First-principles data

With r2SCAN+rVV10, we obtain for ZrSnSSe3 (space group Cm) a unit cell volume (Z = 2) of 307.5 Å³.
Calculations on ZrPbS3 (space group Pnma) with r2SCAN+rVV10 yield a unit cell volume (20 atoms) of 463.8 Å³.
Calculations on SrMg2Sn2 (space group I4/mmm) with rev-vdW-DF2 yield a unit cell volume of 279.6 Å³ and a number of atoms in the cell of 10.
Calculations on Ir4Sb3AsS4 (space group R3) with HSE06 yield a unit cell volume (hexagonal axes, 36 atoms) of 640.5 Å³ and a volume per atom of 17.79 Å³.